Simulation summary

- Na2PdNpO6 in R-3: r2SCAN shifted to the HSE06 gap static index of refraction (electronic only) 2.59, ε∞ 6.71, index of refraction n for 589 nm light 2.84, optical anisotropy Δn in the long-wavelength limit 0.048, Δn at 589 nm 0.072, direct absorption onset at α = 1 μm⁻¹ 2.83 eV
- CePdCl6 in P-1: r2SCAN+rVV10 shifted to the HSE06 gap refractive index for 589 nm light polarised at an angle of 3° to the b-axis 2.56, 589 nm index of refraction with vibration direction approximately normal to (100) 2.65, principal index of refraction at λ = 589 nm with vibration direction 32° from c 2.93
- TaNb10 in C2/m: PET-MAD-S 1.6 (machine-learned potential) (remark: without LO-TO splitting) ω_max(Γ) 184 cm^-1
- Ga2AlAsS3 in Cm: hybrid DFT (HSE06) highest zone-center phonon frequency of the computed cell 507.6 cm^-1
- Na2NpCl5 in Cmcm: hybrid DFT (HSE06) calculated direct gap Eg^dir 3.77 eV
- BeZn3Se4 in Pm, +2.4% biaxial strain in (010), no Poisson relaxation: DFT (r2SCAN) lowest ω_opt(Γ) (< 0 if imaginary) 60.91 cm^-1, mean electronic dielectric constant ε∞ 6.135, n∞ (orientational average) 2.477
- ZnO (zinc monoxide), Ag_{Zn}, defect formation energy minimized over growth conditions: r2SCAN with HSE06 band edges (remark: further charges may be stable) defect formation enthalpy with the Fermi energy at midgap 2.09 eV
- Ba12PdAu5 in C2/m: r2SCAN+rVV10 total spin magnetization with SOC 0.46 μB per formula unit
- Y3RhZn2 in P4/mmm: PBEsol+DMFT largest lasting magnetic moment of any d shell in the paramagnetic regime 0.025 μ_B, maximum instantaneous local moment of a d shell 1.194 μ_B, mass enhancement m*/m 1.016
- Ag2HgSiS4 in I-42m, Si vacancy: hybrid DFT (HSE06) (0/2+) thermodynamic transition level above the valence band edge 0.94 eV, (0/2+) thermodynamic transition level below the conduction band edge 0.59 eV, (1-/0) thermodynamic transition level above the valence band edge 1.17 eV, (1-/0) thermodynamic transition level below the conduction band edge 0.36 eV, (2-/1-) thermodynamic transition level above the valence band edge 1.18 eV, (2-/1-) thermodynamic transition level below the conduction band edge 0.35 eV
- Mg2Fe3Sn in R-3m: DFT (r2SCAN) density of states at the Fermi level 0.71 per eV per atom
- Si5CGe4 in I-4m2, at 12 GPa: DFT (r2SCAN) lowest ω_opt(Γ) (< 0 if imaginary) 68.95 cm^-1
- TiAu4 in I4/m, temp. 600 K: DFT (r2SCAN) (remark: metallic, and in good metals electrons carry most of the heat; the lattice part leaves out scattering by electrons, so may be too high) κL,a 1.2 W/mK, κ_lat (b axis) 1.2 W/mK, c-axis lattice thermal conductivity 1.3 W/mK
- Zr2FeAl3 in P63/mmc: DFT (r2SCAN) normalized volume derivative of the magnetic moment, (V/M)(dM/dV) 0.86, B 120 GPa
- Hf3Ta2Ge3 in P63/mcm: DFT (r2SCAN) C11 267 GPa, C12 161 GPa, C13 57.7 GPa, C33 377 GPa, C44 57.1 GPa
- a-Ge20.3Si13O66.7: DFT (r2SCAN) (remark: a learned potential made the glass) DC dielectric constant 4.895
- ZnSbN in Cm: r2SCAN+rVV10 reflectance at 450 nm 31 %, reflectance at 550 nm 34 %, reflectance at 633 nm 40 %, reflectance at 650 nm 41 %
- NaUO(PO4) in C2/c: r2SCAN+U shifted to the HSE06 gap static index of refraction (electronic only) 1.71, ε∞ 2.92, index of refraction n for 589 nm light 1.73, optical anisotropy Δn in the long-wavelength limit 0.117, Δn at 589 nm 0.125, Abbe number 47
- Mg3Au2Zn in Cmmm: DFT (r2SCAN) calculated electronic band gap 0.00 eV
- C4N2S2BrCl in Pnma: r2SCAN+rVV10 E(VB) − E(VB−1) 0.00 eV
- Ba2P2O7 (dibarium diphosphate) in Amm2: DFT (r2SCAN) distance to the convex hull 38 meV/atom, cohesion energy 5.77 eV per atom, ρ 4.12 g/cm³ [lab value: Ba2P2O7 (phase not stated): density 3.9 g/cm³ (listed as specific gravity)]
- a-Ta22Te7.7O70.3: r2SCAN+rVV10 (remark: a learned potential made the glass) amorphous limit of thermal conductivity (Cahill–Pohl) at room temperature 0.68 W/mK, high-temperature k_min from the Cahill model 0.72 W/mK, longitudinal sound velocity 3.59 km s⁻¹, transverse sound velocity 2.04 km s⁻¹
- InAl2As3 in Cc: r2SCAN+rVV10 Pugh ratio (K/G) 1.84, longitudinal speed of sound 5.24 km s⁻¹, shear wave velocity 2.94 km s⁻¹, Debye-averaged speed of sound 3.27 km s⁻¹, Debye temperature 336 K, κL,min 0.74 W/mK
- SrPd2Sb2 in P4/nmm: DFT (r2SCAN) net magnetic moment μ 0.00 μB/atom
- Ba2Pd5Zn12 in R-3m: DFT (r2SCAN) calculated electronic band gap 0.00 eV
- Cd5(BO3)3Cl in Cm: DFT (r2SCAN) (remark: signs depend on the cell's orientation) piezoelectric charge constant (d11) 3.9 pC/N, piezoelectric charge constant (d12) 8.0 pC/N, piezoelectric charge constant (d13) -7.8 pC/N, piezoelectric charge constant (d15) -4.5 pC/N, piezoelectric charge constant (d24) 5.2 pC/N, piezoelectric charge constant (d26) 6.9 pC/N
- LiNiC3O6 in P-31m: r2SCAN+U ΔEf -1.44 eV per atom
- NiGeTe in P213: r2SCAN, with independent particles thin-film extinction coefficient (k) at λ = 365 nm 3.54, film n at 365 nm 2.29
- Ag2SnTeSe2 in Cmc21, V_{Sn}: r2SCAN+rVV10 with HSE06 band edges (1-/0) thermodynamic transition level above the valence band edge 0.68 eV, (1-/0) thermodynamic transition level below the conduction band edge 0.06 eV
- K3NaU2S6 in C2/m: hybrid DFT (HSE06) calculated electronic band gap 2.42 eV
- V(BF4)2 in C2/c: r2SCAN+U on-site magnetic moment m_V 2.31 μ_B
- ScSiTe3 in P-31m, Te vacancy: r2SCAN+rVV10 with HSE06 band edges (0/2+) thermodynamic transition level above the valence band edge 0.42 eV, (0/2+) thermodynamic transition level below the conduction band edge 0.81 eV